1. Cu3ScTe3 (R-3): r2SCAN + spin-orbit coupling spin-orbit split-off energy 0.59 eV, VB spin splitting 0.00 meV, spin-splitting parameter α of the valence band 0.00 eV Å, spin splitting ΔCB 0.00 meV, linear spin-splitting coefficient of the conduction band 0.00 eV Å
2. zincblende GeSi (F-43m): r2SCAN + spin-orbit coupling spin-orbit split-off energy 0.18 eV, VB spin splitting 0.00 meV, spin splitting ΔCB 0.00 meV
3. BaCaTe2 (C2/m): r2SCAN + spin-orbit coupling spin-orbit split-off energy 0.83 eV, VB spin splitting 0.00 meV, spin-splitting parameter α of the valence band 0.00 eV Å, spin splitting ΔCB 0.00 meV, linear spin-splitting coefficient of the conduction band 0.00 eV Å
4. Ba6TeS5 (C2/m): r2SCAN + spin-orbit coupling spin-orbit split-off energy 0.39 eV, VB spin splitting 0.00 meV, spin-splitting parameter α of the valence band 0.00 eV Å, spin splitting ΔCB 0.00 meV, linear spin-splitting coefficient of the conduction band 0.00 eV Å